OV in P4/nmm, No. 129, (100) facet, thickness t = 7.0 Å
functional: PBEsol+DMFT
electronic specific-heat coefficient γ: 7.068 mJ/(mol K²)

Cu2MgTe4V in I-42m, No. 121, using the MgCu2SnTe4 cell parameters
functional: PBEsol+DMFT
electronic specific-heat coefficient γ: 58.616 mJ/(mol K²)

Ni5PPt6 in Immm, No. 71
functional: PBEsol+DMFT
electronic specific-heat coefficient γ: 100.20 mJ/(mol K²)

Au4GePd4 in I4/mmm, No. 139
functional: PBEsol+DMFT
electronic specific-heat coefficient γ: 7.830 mJ/(mol K²)

As4Fe in C2/m, No. 12, (001) facet, thickness t = 4.6 Å
functional: PBEsol+DMFT
electronic specific-heat coefficient γ: 15.860 mJ/(mol K²)

cubic LaO3Ti, pressurized to 8 GPa
functional: PBEsol+DMFT
electronic specific-heat coefficient γ: 6.130 mJ/(mol K²)

N4Ti3Y in P63/mmc, No. 194, using the YHf3N4 cell parameters
functional: PBEsol+DMFT
electronic specific-heat coefficient γ: 11.704 mJ/(mol K²)

cubic Nb3Sn, (110) biaxial strain, ε = -2%
functional: PBEsol+DMFT
electronic specific-heat coefficient γ: 14.284 mJ/(mol K²)
observed: unstrained Nb3Sn (A15, Pm-3n): Sommerfeld coefficient 54.8 mJ/(mol K²)

PtSe6SnTi in P3m1, No. 156, (0001) biaxial strain, ε = +2.4%
functional: PBEsol+DMFT
electronic specific-heat coefficient γ: 3.942 mJ/(mol K²)

Ti3Sn in Pm-3m, -0.5% uniaxial strain along [111]
functional: PBEsol+DMFT
electronic specific-heat coefficient γ: 16.992 mJ/(mol K²)

Ca3HfMoO7 in I4mm
functional: PBEsol+DMFT
electronic specific-heat coefficient γ: 16.70 mJ/(mol K²)

CoPt in P4/nmm, No. 129, (110) facet, thickness t = 7.6 Å
functional: PBEsol+DMFT
electronic specific-heat coefficient γ: 72.36 mJ/(mol K²)